Calculated properties

Crystal; Symmetry; Case; Method; Remark; Result
Ag2CuTaTe4; P-42m, #111; -; HSE; -; volume 32 Å³ per atom
Cs2LiNiI6; P-3m1; -; r2SCAN+U+rVV10; -; states at Fermi level with spin-orbit coupling 0.62 per eV per atom
monolayer PbI2 on Tl(0001); -; -; r2SCAN+rVV10 with HSE06 band edges; this method failed a lab check: a barrier's change between two contacts, against spectra; hole barrier 3.01 eV
GeSiC; P3m1; at 12 GPa; r²SCAN; -; lowest optical phonon at the zone centre (negative if imaginary) 83.70 cm⁻¹
Ce3K3Se8Th; R-3m, #166; -; r2SCAN+rVV10; -; "other spins edge below the valence band top 0.03 eV; other spins edge above the conduction band bottom 0.04 eV"
GaAlSb2; I-42d; -; r2SCAN+rVV10; -; "density 4.90 g/cm³; energy above competing phases 3 meV/atom; cohesive energy 3.31 eV/atom"
CdS6Se2Zn7; P3m1, #156; neutral Li interstitial defect, 48-atom host supercell, chemical potentials taken from the elemental phases; r2SCAN+D4; -; defect formation energy 1.0 eV
ordered In0.125Ga0.875N(021) surface; Cm, #8; Ga4N3 termination above N, from the bulk band edges; HSE; -; surface ionization energy 6.4 eV
AlLiMo4O8; P63mc, #186; -; r2SCAN+U; -; "largest atomic moment 1.70 μB; magnetisation 0.00 T; lead of parallel spins over the best other order -222 meV per magnetic atom"
NNbO3Ti; Imm2, #44; -; r²SCAN; -; energy of formation -2.6 eV per atom
α-TeO2; P41212; F on O's site; HSE; -; "transition level above valence band (+1/-1) 2.83 eV; transition level below conduction band (+1/-1) 1.33 eV"
zinc metavanadate; C2/m, #12; -; a fit to the RPA's screening (on r2SCAN's bands); -; inverse range of the screening 1.36 Å⁻¹
C16H10; P21/c; -; r2SCAN+rVV10; -; "nearest neighbours (C–H) 1.08 Å; nearest neighbours (C–C) 1.22 Å"
monoclinic zirconia; -; complex of an O-site vacancy and a Zr-site vacancy; HSE; "the host may rearrange around v_O–v_Zr(+2); a lower state of v_O–v_Zr(+2) may be missing; the host may rearrange around v_O–v_Zr(+1)"; "transition level above valence band (+2/+1) 0.97 eV; transition level below conduction band (+2/+1) 4.24 eV"
SrGa3(BO3)4; R32; -; r²SCAN; -; "mean on site force constant (Sr) 137 N/m; mean on site force constant (Ga) 207 N/m; mean on site force constant (B) 554 N/m; mean on site force constant (O) 325 N/m"
Mg(HSeO3)2·4H2O; C2/c, #15; -; r2SCAN+rVV10; without LO-TO splitting; top optical phonon 3525 cm⁻¹
Cu2InAlS2TeSe; P1; 2 + 2 superlattice; r²SCAN; -; hole mass (harmonic mean over directions) 0.430 m_e
FeTiZr; Imma, #74; -; r²SCAN; -; "magnetisation 0.048 T; spin polarisation at Fermi level 34 %"
CaNiP2O7; P-1; at 600 K; r2SCAN+U; -; "median free path (heat carriers) 1.8 nm; median speed (heat carriers) 2.9 km/s; median lifetime (heat carriers) 0.65 ps"
In2STe2; I41md, #109; negative charge carriers (e⁻); HSE06 + spin-orbit coupling; -; "Seebeck coefficient at 900 K (doping 1e+18 per cm³) -663 μV/K; Seebeck coefficient at 900 K (doping 1e+19 per cm³) -466 μV/K; Seebeck coefficient at 900 K (doping 1e+20 per cm³) -281 μV/K; Seebeck coefficient at 900 K (doping 1e+21 per cm³) -116 μV/K"
SrPb4Se5; Immm; -; GGA-PBEsol; doubtful; "mean electronic relative permittivity 16.02; long-wavelength refractive index (mean over directions) 4.002"
CaF9Pd3; Cc, #9; -; r²SCAN; -; "elastic constant (C44) 13.0 GPa; elastic constant (C55) 23.3 GPa; elastic constant (C66) 17.6 GPa; elastic constant (C15) -9.2 GPa; elastic constant (C25) 5.0 GPa; elastic constant (C35) 3.1 GPa"
Fe15Pt; Pm-3m, #221; -; MACE-MPA-0 (machine-learned potential); -; "shear modulus (Hill average) 87.23 GPa; Young's modulus (Hill average) 228.4 GPa; elastic constant C11 267.8 GPa; elastic constant C12 165.4 GPa; elastic constant C44 124.7 GPa; Poisson's ratio (Hill average) 0.309"
Rh2Si4Y3; C2/m, #12; -; r²SCAN; metallic, and in good metals electrons carry most of the heat; "bulk over shear modulus 1.79; longitudinal sound speed 5.92 km/s; transverse sound speed 3.35 km/s; mean sound speed 3.72 km/s; Debye temperature 418 K; minimum lattice thermal conductivity 1.0 W/(m K)"